First-principles data

HSE06 hybrid DFT run on 4H-silicon carbide [P6₃mc, #186], complex of a C antisite on the Si site and S replacing C (remark: C_Si–S_C can rearrange into a lower defect) finished: (+/0) charge transition level above the VBM = 2.35 eV, (+/0) charge transition level below the CBM = 0.79 eV
N12-SX run on SrMoF₆ [P312, #149], +1.6% biaxial strain in (112̄0), no Poisson relaxation finished: magnetization M = 0.2 μB per atom
r2SCAN meta-GGA run on K₂ScUS₄ [P2/m, #10] finished: magnitude of the U spin magnetic moment with spin-orbit coupling = 2.29 μB, total spin mag. moment incl. SO coupling = 2.88 μB per formula unit
r2SCAN meta-GGA run on HoCuPb [P6₃mc, #186] finished: ε′(633 nm) = 13, imaginary part of the dielectric constant at a wavelength of 633 nm = 36
HSE06 hybrid DFT run on NaPuVBr₆ [P3̄1c, #163] finished: calculated smallest direct gap = 2.72 eV
r2SCAN+rVV10 run on In₂Sn₂Te₅ [C2/m, #12] finished: stiffness matrix element C44 = 6.0 GPa, stiffness matrix element C55 = 17.1 GPa, stiffness matrix element C66 = 13.5 GPa, stiffness matrix element C15 = -14.7 GPa, stiffness matrix element C25 = -9.3 GPa, stiffness matrix element C35 = -11.1 GPa
r2SCAN with HSE06 band edges run on SrSiO3 [P-1], O vacancy, site 2i at 0.43 0.37 0.4 (remark: further charges may be stable) finished: zero-phonon line for hole capture in charge state +1 = 3.24 eV, structural relaxation energy after a defect of charge +1 captures a hole = 3.35 eV
r2SCAN meta-GGA run on BaCa₃Au₂ [C2/m, #12] finished: shear modulus μ = 9.9 GPa, tensile modulus = 26.1 GPa, Poisson's ratio σ = 0.31, mass density = 5.32 g/cm³, hydrostatic bulk modulus = 22.2 GPa, universal anisotropy factor AU = 1.0
r2SCAN meta-GGA run on Y₂Ge₃ [Fmmm, #69] finished: mass density = 5.87 g/cm³, energy above the convex hull of competing phases = -8 meV/atom, cohesive energy (E_coh) = 4.80 eV/atom, DOS at EF = 0.30 per eV per atom
a dielectric-dependent hybrid + spin-orbit coupling run on interface of β-Al₀.₂₅In₀.₂₅Ga₁.₅O₃ with β-In₀.₅Al₀.₅GaO₃, (010) orientation, at the in-plane lattice constant of β-Ga₂O₃ finished: conduction band offset ΔEc (positive if lower in the first layer) = -0.120 eV, calculated band gap of the first layer = 5.016 eV, calculated band gap of the second layer = 4.691 eV
r2SCAN+U run on Ga₂VO₄ [Imma, #74], temp. 300 K finished: lattice thermal conductivity = 24 W/(m K), lattice thermal conductivity without isotope scattering = 24 W/(m K), lattice thermal conductivity at a grain size of 100 nm = 11 W/(m K), lattice thermal diffusivity = 8.0 mm²/s, isochoric heat capacity per unit volume = 2.99 MJ/(m³ K), heat-capacity-weighted anharmonic linewidth-to-frequency ratio in percent = 1.1
DFT (PBEsol) run on Sc₃MnRu₂ [P4/mmm, #123] finished: D(E) averaged from about 0.4 eV below to about 0.4 eV above EF = 0.786 states/eV per atom, spin polarization ratio near the Fermi energy = -38.02 %, largest on-site spin moment = 3.025 μB
r2SCAN meta-GGA run on CaAu₆Bi₂ [P3m1, #156] finished: bandwidth of hyperbolic dispersion = 0.00 eV, chroma = 3, L* colour parameter = 82, a* (+ red, − green) = -2, yellowness (b*) = 2, smallest principal plasma frequency ħω_p = 1.82 eV
r2SCAN meta-GGA run on SmRe₄Si₂ [P4₂/mnm, #136] finished: λ_dip (reflectance) = 580 nm, reflectance R(λ_dip) = 48 %
DFT (PBEsol) run on CaAgZnSi₂ [I4̄m2, #119], +1.5% (001) biaxial strain finished: mean atomic volume = 18 Å3/atom
DFT (PBEsol) run on ZnCdGe₂P₃As [P1, #1] finished: formation energy from the elements = -0.1 eV/atom
HSE06 + spin-orbit coupling run on ZrRhSb [F-43m] finished: intrinsic thermopower at 900 K = 212 uV/K
r2SCAN meta-GGA run on Ag₁₂Zn₂Ga₅ [C2/m, #12] finished: plasma energy ħω_p = 5.92 eV, Fermi-surface rms average of vF = 8.98 ×10⁵ m/s, ρ0λ product = 13.4 ×10⁻¹⁶ Ω m², ħω_p,min = 5.69 eV, ħω_p (max) = 6.23 eV, ρ × λ (best axis) = 12.9 ×10⁻¹⁶ Ω m²
r2SCAN meta-GGA run on Y₂ScGa₉ [P4/mmm, #123] finished: principal EFG component Vzz at the Y site = 1.00 ×10²¹ V/m², asymmetry parameter η of the Y EFG tensor = 0.00, principal EFG component Vzz at the Sc site = -0.87 ×10²¹ V/m², asymmetry parameter η of the Sc EFG tensor = 0.00, abs(CQ) for Sc = 4.63 MHz, highest pure quadrupole resonance frequency of scandium = 0.992 MHz
r2SCAN meta-GGA run on Fe₂RhO [P3m1, #156] finished: maximum sphere-projected spin moment = 3.37 μB
HSE06 hybrid DFT run on Mg₂CdSe₂S [Cmc2₁, #36] finished: formation energy from the elements = -1.2 eV/atom
r2SCAN meta-GGA run on Li₂MgSi [P4̄3m, #215], self-trapped hole (remark: no self-trapped carrier was found) finished: self-trapping energy = 0.00 eV
r2SCAN meta-GGA run on Ti₃Nb [Amm2, #38] finished: magnetization M = 0.0 μB per atom
r2SCAN meta-GGA run on LiLa₂Pt₄Ge₃ [P4̄m2, #115] finished: reflectance at 450 nm = 40 %, reflectance at 550 nm = 40 %, reflectance at 633 nm = 48 %, reflectance at 650 nm = 47 %
HSE06 with spin-orbit coupling run on kesterite-type CZTS, r2SCAN-optimized structure finished: calculated smallest direct gap = 1.31 eV
DD-r2SCANH with spin-orbit coupling run on HgZn₂S₃ [Cc, #9] finished: calculated VBM–CBM gap = 2.5 eV
r2SCAN meta-GGA run on magnesium sulfate (MgSO₄) [F4̄3m, #216] finished: calculated VBM–CBM gap = 6.1 eV
MS-B86bl run on SrCa₂Au₃ [P4/mmm, #123] finished: D(E) averaged from about 0.2 eV below to about 0.2 eV above EF = 0.687 states/eV per atom
r2SCAN meta-GGA run on MnNi2InN [P4/mmm] finished: mean atomic volume = 12 Å3/atom
r2SCAN meta-GGA run on LaYGa₂Al₂ [P3̄m1, #164] finished: Im ε_inter at ħω = 3 eV = 15, Im ε_inter at ħω = 5 eV = 9.8
r2SCAN meta-GGA run on Rb₂LiCu₃F₁₂ [R3̄m, #166] finished: distance to the convex hull = 4 meV/atom, cohesive energy (E_coh) = 3.60 eV/atom, mass density = 3.94 g/cm³
r2SCAN meta-GGA run on SrHOBr [C2/m, #12], (010) surface, slab thickness = 4.2 Å finished: surface electron affinity (EA) = 1.4 eV